DFT results

Ca2MgNAs in P4/mmm by GGA-PBEsol → unit cell volume 94.07 Å³, number of formula units Z 1
PdSnTe in F-43m by HSE06 hybrid DFT → unit cell volume 294.3 Å³, number of formula units Z 4
ZrPtGe in F-43m by PET-OMat-S (machine-learned potential) → unit cell volume (12 atoms) 238.8 Å³
BaCaZr2O6 in Pmm2 by GGA-PBE → unit cell volume 148.3 Å³, number of atoms in the cell 10